Calculated properties

PET-OMat-S (machine-learned potential) run on Ba2MnO3 (barium manganese oxide) in Immm finished: unit cell volume (Z = 2) = 217.1 Å³
GGA-PBEsol run on Mg2STe in P4/mmm finished: conventional cell volume = 87.37 Å³, number of atoms in the cell = 4, volume per atom = 21.84 Å³
r2SCAN+rVV10 run on hexagonal bromide of Millon's base finished: unit-cell volume (16 atoms) = 429.0 Å³, volume per atom = 26.81 Å³
r²SCAN run on SrLuSi4N7 in P63mc finished: cell volume V = 300.8 Å³, number of atoms in the cell = 26
r²SCAN run on NdAsO4 in P21/c finished: unit cell volume = 319.4 Å³, number of atoms in the cell = 24
MACE-MPA-0 (machine-learned potential) run on TaW4GeSi9 in I4mm finished: cell volume V (30 atoms) = 415.2 Å³
GGA-PBEsol run on Ag2CoSn intermetallic in F-43m finished: unit cell volume = 256.5 Å³, number of formula units Z = 4
PET-MAD-S 1.6 (machine-learned potential) run on CsTl2InBr4 (cesium thallium indium bromide) in P2/m finished: unit cell volume (8 atoms) = 317.2 Å³, volume per atom = 39.65 Å³
PET-OMat-S (machine-learned potential) run on wulfenite (lead molybdate) finished: cell volume V (Z = 4) = 372.3 Å³
r²SCAN run on Ru2Si in P63/mmc finished: unit cell volume = 79.02 Å³, number of atoms in the cell = 6
SevenNet-0 (machine-learned potential) run on Sn6SiO8 in F-43m finished: cell volume = 1132 Å³, number of atoms in the cell = 60
Stillinger-Weber (force field) run on Cd3HgTe4 (cadmium mercury telluride) in P3m1 finished: unit-cell volume (8 atoms) = 271.3 Å³
HSE run on CsHgCl (cesium mercury chloride) in P4/nmm finished: unit cell volume = 341.1 Å³, number of formula units Z = 2, volume per atom = 56.85 Å³
revPBE run on CaSnF6 (calcium tin fluoride) in R-3 finished: unit cell volume (hexagonal axes, 24 atoms) = 423.4 Å³
WC run on fluorite-type tin dioxide finished: cell volume = 135.8 Å³, number of formula units Z = 4
OFR2 run on CoFe2Si in Fm-3m finished: unit cell volume (Z = 4) = 169.2 Å³, volume per atom = 10.58 Å³
r²SCAN run on Na2Zn(CO3)2 in R-3 finished: conventional cell volume (hexagonal axes) = 341.9 Å³, number of atoms in the cell = 33
rSCAN run on B1 niobium carbide finished: conventional cell volume (8 atoms) = 89.51 Å³
r²SCAN run on Co2Pt4AuPd in P4mm finished: volume of the conventional unit cell (Z = 1) = 116.7 Å³, volume per atom = 14.58 Å³
r²SCAN run on CuMg2As2O8 in P-1 finished: unit cell volume (Z = 1) = 155.3 Å³
MACE-MPA-0 (machine-learned potential) run on Ta3Ru2Ga in P4/mmm finished: volume of the conventional unit cell (Z = 1) = 98.28 Å³
r²SCAN run on Pu2Mo3Si4 (plutonium molybdenum silicide) in P21/c finished: conventional cell volume (Z = 2) = 304.4 Å³
r²SCAN run on Zr5Os2B8 in Immm finished: volume of the unit cell = 347.1 Å³, number of atoms in the cell = 30, volume per atom = 11.57 Å³
r²SCAN run on Cs3Sc7Zr3S15 in Cm finished: unit cell volume = 1374 Å³, number of atoms in the cell = 56